| Compound | Space group | Theory | Unit cell volume (38 atoms) [Å³] |
|---|---|---|---|
| C₈H₇IO₂Ru | P1̄ | rVV10 | 474.6 |